Computed values

DFT-PBEsol gives FeRh2Ge [Fm-3m] (remark: doubtful) a density of electronic states g(E) within roughly 0.2 eV on either side of the Fermi level of 1.334 states/eV per atom.
AM05+SOC gives Ta2Nb2CN [P3m1] a density of electronic states g(E) within roughly 0.2 eV on either side of the Fermi level of 0.395 states/eV per atom.
DFT-PBEsol gives NbPd [#51] a density of electronic states g(E) within roughly 0.2 eV on either side of the Fermi level of 0.974 states/eV per atom, an avg. Fermi velocity vF of 3.651 10⁵ m/s, an arithmetic mean of the Voigt and Reuss shear moduli of 67.52 GPa, a VRH-averaged elastic modulus E of 183.2 GPa, a Poisson's ratio (Voigt–Reuss–Hill average) of 0.356 and a longitudinal acoustic velocity (polycrystalline average) of 5.375 km/s.
rMS-RPBEl gives La₃GaO [#123] a density of electronic states g(E) within roughly 0.2 eV on either side of the Fermi level of 0.915 states/eV per atom.
DFT (r2SCAN) predicts that Sc₅As₄Se [#87] has a density of electronic states g(E) within roughly 0.2 eV on either side of the Fermi level of 0.211 states/eV per atom.
SCAN predicts that hexagonal TaB₂ (+2.4% biaxial strain in the (10-10) plane, other dimensions held) has a density of electronic states g(E) within roughly 0.2 eV on either side of the Fermi level of 0.353 states/eV per atom, an avg. Fermi velocity vF of 8.575 10⁵ m/s, a strain energy of 22.82 meV/atom and an average in-plane stress (tensile positive) of 16.28 GPa.
BEEF-vdW predicts that Mg3NbIr4 [P4/mmm] has a density of electronic states g(E) within roughly 0.2 eV on either side of the Fermi level of 0.235 states/eV per atom.
r2SCAN+rVV10 predicts that CrNi₂ [#63] (on the lattice of WNi2) has a density of electronic states g(E) within roughly 0.2 eV on either side of the Fermi level of 0.892 states/eV per atom.
optB88-vdW predicts that MoIrCu₂Al₂ [#42] has a density of electronic states g(E) within roughly 0.2 eV on either side of the Fermi level of 0.606 states/eV per atom.
HISS gives UFe₄Si₄ [#87] (remark: not the ground state) a density of electronic states g(E) within roughly 0.2 eV on either side of the Fermi level of 0.202 states/eV per atom, a near-EF spin polarization of -22.83 % and a largest local spin magnetic moment μ_spin of 2.010 μB.
DFT (r2SCAN) predicts that CsCo₂P₂ [#139] (+1.6% uniaxial strain along [001]) has a density of electronic states g(E) within roughly 0.2 eV on either side of the Fermi level of 0.423 states/eV per atom, a strain energy of 1.149 meV/atom and a uniaxial stress (tension positive) of 1.225 GPa.
hybrid DFT (HSE06) gives InAl₃AsBi₃ [#160] a density of electronic states g(E) within roughly 0.2 eV on either side of the Fermi level of 0.035 states/eV per atom.
r2SCAN+D3(BJ) predicts that 3R-TaS₂ (+2% biaxial strain in the (0001) plane) has a density of electronic states g(E) within roughly 0.2 eV on either side of the Fermi level of 0.806 states/eV per atom, an avg. Fermi velocity vF of 2.480 10⁵ m/s, a strain energy of 13.13 meV/atom and an average in-plane stress (tensile positive) of 5.227 GPa.
BLYP predicts that Nb6Cu3Ag [Amm2] (-2.25% biaxial strain in the (010) plane) has a density of electronic states g(E) within roughly 0.2 eV on either side of the Fermi level of 0.587 states/eV per atom.
OFR2 predicts that Al₄NAsSb₂ [#156] (on the lattice of Ga4NAsSb2) has a density of electronic states g(E) within roughly 0.2 eV on either side of the Fermi level of 0.150 states/eV per atom.
DFT (r2SCAN) predicts that Ti₂CoCuAl₄ [#166] (+1% biaxial strain in the (11-20) plane) has a density of electronic states g(E) within roughly 0.2 eV on either side of the Fermi level of 0.754 states/eV per atom, a strain energy of 1.030 meV/atom and an average in-plane stress (tensile positive) of 1.278 GPa.
r2SCAN-L predicts that V₃N [#182] has a density of electronic states g(E) within roughly 0.2 eV on either side of the Fermi level of 1.168 states/eV per atom.
r2SCAN-L gives TiTaGe [#139] a density of electronic states g(E) within roughly 0.2 eV on either side of the Fermi level of 0.565 states/eV per atom.
HSEsol predicts that the (001) surface of TiAl2 [Pmmn] (8.4 Å film) has a density of electronic states g(E) within roughly 0.2 eV on either side of the Fermi level of 0.517 states/eV per atom.
DFT (r2SCAN) gives the (100) face of Au₂Ag [#63] (8.2 Å film) a density of electronic states g(E) within roughly 0.2 eV on either side of the Fermi level of 0.292 states/eV per atom.
rMS-RPBEl gives ScCoFeGe2 [I-4m2] (-0.75% biaxial strain in the (001) plane) a density of electronic states g(E) within roughly 0.2 eV on either side of the Fermi level of 0.522 states/eV per atom, a strain energy of 1.403 meV/atom and an average in-plane stress (tensile positive) of -1.625 GPa.
hybrid DFT (HSE06) predicts that CuRh₂ [#164] (on the lattice of IrRh2) has a density of electronic states g(E) within roughly 0.2 eV on either side of the Fermi level of 0.742 states/eV per atom and an avg. Fermi velocity vF of 5.143 10⁵ m/s.
r2SCAN+D3(BJ)-ATM predicts that BaPdGe₃ [#107] (-3% uniaxial strain along [110], other dimensions held) has a density of electronic states g(E) within roughly 0.2 eV on either side of the Fermi level of 0.359 states/eV per atom, a strain energy of 8.269 meV/atom and a uniaxial stress (tension positive) of -4.226 GPa.
rMGGAC predicts that Co2Au2CuSb [P-6m2] (remark: doubtful: the run may have ended in a false, metastable or unconverged electronic or spin state) has a density of electronic states g(E) within roughly 0.2 eV on either side of the Fermi level of 0.650 states/eV per atom, a near-EF spin polarization of -30.54 % and a largest local spin magnetic moment μ_spin of 1.981 μB.